TaWB2 in Amm2; r2SCAN; unit-cell volume (Z = 2) 86.00 Å³; volume per atom 10.75 Å³
SnCo2Zr2 in Cmmm; PBEsol; unit-cell volume (10 atoms) 170.1 Å³; volume per atom 17.01 Å³
CuPdLa2 in Amm2; r2SCAN; unit-cell volume 204.0 Å³; number of formula units Z 2
CoRu in P3m1; MACE-MPA-0 (machine-learned potential); unit-cell volume 200.9 Å³; number of formula units Z 8; volume per atom 12.56 Å³